Computed values

When ScCo2Ga4 [R-3m, no. 166] is calculated with r2SCAN, the formation energy per atom is -0.3 eV/atom.

When PrV2Al20 [Fd-3m] is calculated with r2SCAN, the formation energy per atom is -0.2 eV/atom.

We ran r2SCAN on Cs3FCl2 [P-3m1, no. 164] and found that its formation energy per atom is -2.4 eV/atom.

When Sc3Rh7P4 [C2/m, no. 12] is calculated with r2SCAN, the formation energy per atom is -1.2 eV/atom.